First-principles data

r²SCAN gives CuAu5 (Amm2) an E_hull of 35 meV/atom, an atomization energy per atom of 3.49 eV atom⁻¹, a N(E_F) of 0.28 per eV per atom, a band value of the electronic specific heat coefficient of 3.96 mJ/(mol K²), a density ρ of 17.34 g/cm^3 and a formation energy per atom including spin-orbit coupling of 0.007 eV atom⁻¹.
r²SCAN gives Na5Np3O12 (P-62m) an E_hull of 33 meV/atom, an atomization energy per atom of 5.25 eV atom⁻¹, a N(E_F) of 0.73 per eV per atom, a band value of the electronic specific heat coefficient of 34.2 mJ/(mol K²), a density ρ of 6.16 g/cm^3 and a formation energy per atom including spin-orbit coupling of -2.664 eV atom⁻¹.
r²SCAN gives ScPd2Cd (Fm-3m) an E_hull of 0.0 meV/atom, an atomization energy per atom of 4.07 eV atom⁻¹, a N(E_F) of 0.56 per eV per atom, a band value of the electronic specific heat coefficient of 5.32 mJ/(mol K²) and a density ρ of 8.92 g/cm^3.
r²SCAN gives Ti4C2BiSb (P-6m2) an E_hull of 47 meV/atom, an atomization energy per atom of 5.54 eV atom⁻¹, a N(E_F) of 0.70 per eV per atom, a band value of the electronic specific heat coefficient of 13.12 mJ/(mol K²), a density ρ of 7.36 g/cm^3 and a formation energy per atom including spin-orbit coupling of -0.681 eV atom⁻¹.
r²SCAN gives Zr4RhZn (I422) an E_hull of 17 meV/atom, an atomization energy per atom of 5.34 eV atom⁻¹, a N(E_F) of 0.91 per eV per atom, a band value of the electronic specific heat coefficient of 12.84 mJ/(mol K²) and a density ρ of 7.48 g/cm^3.
r²SCAN predicts that LaIrAl (Pnma) has an E_hull of 15 meV/atom, an atomization energy per atom of 5.76 eV atom⁻¹, a N(E_F) of 0.57 per eV per atom, a band value of the electronic specific heat coefficient of 4.05 mJ/(mol K²), a density ρ of 9.46 g/cm^3 and a formation energy per atom including spin-orbit coupling of -0.862 eV atom⁻¹.
r²SCAN predicts that La2CuSnS5 (Cmc21) has an E_hull of 80 meV/atom, an atomization energy per atom of 4.86 eV atom⁻¹, a N(E_F) of 0.29 per eV per atom, a band value of the electronic specific heat coefficient of 6.12 mJ/(mol K²), a density ρ of 5.21 g/cm^3 and a formation energy per atom including spin-orbit coupling of -1.547 eV atom⁻¹.
r²SCAN gives Zr2Nb4In3C3 (C2/c) an E_hull of 0.0 meV/atom, an atomization energy per atom of 6.24 eV atom⁻¹, a N(E_F) of 0.34 per eV per atom, a band value of the electronic specific heat coefficient of 9.6 mJ/(mol K²) and a density ρ of 7.83 g/cm^3.
r²SCAN gives BaPd3In (Imma) an E_hull of 63 meV/atom, an atomization energy per atom of 3.94 eV atom⁻¹, a N(E_F) of 0.28 per eV per atom, a band value of the electronic specific heat coefficient of 3.35 mJ/(mol K²) and a density ρ of 7.98 g/cm^3.
r²SCAN gives Ca2AlTiO6 (C2/m) an E_hull of 81 meV/atom, an atomization energy per atom of 6.09 eV atom⁻¹, a N(E_F) of 0.38 per eV per atom, a band value of the electronic specific heat coefficient of 8.9 mJ/(mol K²) and a density ρ of 3.87 g/cm^3.
r²SCAN+rVV10 predicts that La3MgN (Cmmm) has an E_hull of 24 meV/atom, an atomization energy per atom of 4.56 eV atom⁻¹, a N(E_F) of 0.82 per eV per atom, a band value of the electronic specific heat coefficient of 9.65 mJ/(mol K²) and a density ρ of 5.48 g/cm^3.
r²SCAN gives U2PtSi2 (C2/m) an E_hull of 91 meV/atom, an atomization energy per atom of 5.83 eV atom⁻¹, a N(E_F) of 0.82 per eV per atom, a band value of the electronic specific heat coefficient of 9.65 mJ/(mol K²), a density ρ of 12.7 g/cm^3 and a formation energy per atom including spin-orbit coupling of -0.648 eV atom⁻¹.
r²SCAN gives Ba5InGa2 (I4/mcm) an E_hull of 16 meV/atom, an atomization energy per atom of 2.69 eV atom⁻¹, a N(E_F) of 1.00 per eV per atom, a band value of the electronic specific heat coefficient of 18.96 mJ/(mol K²) and a density ρ of 4.59 g/cm^3.
r²SCAN gives MgMnRh4Al2 (P4/mmm) an E_hull of 0.0 meV/atom, an atomization energy per atom of 5.11 eV atom⁻¹, a N(E_F) of 0.40 per eV per atom, a band value of the electronic specific heat coefficient of 7.60 mJ/(mol K²) and a density ρ of 8.28 g/cm^3.
r²SCAN predicts that SrYMg2Ni8 (R3m) has an E_hull of 67 meV/atom, an atomization energy per atom of 4.04 eV atom⁻¹, a N(E_F) of 0.83 per eV per atom, a band value of the electronic specific heat coefficient of 23.5 mJ/(mol K²) and a density ρ of 6.68 g/cm^3.
r²SCAN gives Ba2Mg4GaSi3 (P-4m2) an E_hull of 55 meV/atom, an atomization energy per atom of 3.12 eV atom⁻¹, a N(E_F) of 0.44 per eV per atom, a band value of the electronic specific heat coefficient of 10.3 mJ/(mol K²) and a density ρ of 3.55 g/cm^3.
r²SCAN predicts that SrCu2Sn (R-3m) has an E_hull of 118 meV/atom, an atomization energy per atom of 3.49 eV atom⁻¹, a N(E_F) of 0.27 per eV per atom, a band value of the electronic specific heat coefficient of 2.52 mJ/(mol K²), a density ρ of 6.06 g/cm^3 and a formation energy per atom including spin-orbit coupling of -0.279 eV atom⁻¹.
r²SCAN predicts that La2AgO4 (I4/mmm) has an E_hull of 0.0 meV/atom, an atomization energy per atom of 5.89 eV atom⁻¹, a N(E_F) of 0.08 per eV per atom, a band value of the electronic specific heat coefficient of 1.26 mJ/(mol K²) and a density ρ of 7.00 g/cm^3.
r²SCAN predicts that MoFe4Ni15 (P4/mmm) has an E_hull of 27 meV/atom, an atomization energy per atom of 4.79 eV atom⁻¹, a N(E_F) of 0.65 per eV per atom, a band value of the electronic specific heat coefficient of 30.6 mJ/(mol K²) and a density ρ of 9.04 g/cm^3.
r²SCAN predicts that Y3PdZn3Si2 (P-62m) has an E_hull of 0.0 meV/atom, an atomization energy per atom of 4.10 eV atom⁻¹, a N(E_F) of 0.42 per eV per atom, a band value of the electronic specific heat coefficient of 8.91 mJ/(mol K²) and a density ρ of 6.02 g/cm^3.
r²SCAN predicts that ScMg5 (P4/mmm) has an E_hull of 5 meV/atom, an atomization energy per atom of 2.11 eV atom⁻¹, a N(E_F) of 0.47 per eV per atom, a band value of the electronic specific heat coefficient of 6.66 mJ/(mol K²) and a density ρ of 2.02 g/cm^3.
r²SCAN gives Mg2ScTa3N6 (C2/m) an E_hull of 104 meV/atom, an atomization energy per atom of 6.43 eV atom⁻¹, a N(E_F) of 0.30 per eV per atom, a band value of the electronic specific heat coefficient of 8.5 mJ/(mol K²), a density ρ of 9.48 g/cm^3 and a formation energy per atom including spin-orbit coupling of -1.423 eV atom⁻¹.
r²SCAN gives Nb6MoIn (Pm-3) an E_hull of 24 meV/atom, an atomization energy per atom of 5.88 eV atom⁻¹, a N(E_F) of 0.66 per eV per atom, a band value of the electronic specific heat coefficient of 12.48 mJ/(mol K²) and a density ρ of 8.81 g/cm^3.
r²SCAN gives MoNi2Pt2 (C2/m) an E_hull of 30 meV/atom, an atomization energy per atom of 5.46 eV atom⁻¹, a N(E_F) of 0.79 per eV per atom, a band value of the electronic specific heat coefficient of 9.25 mJ/(mol K²), a density ρ of 14.99 g/cm^3 and a formation energy per atom including spin-orbit coupling of -0.200 eV atom⁻¹.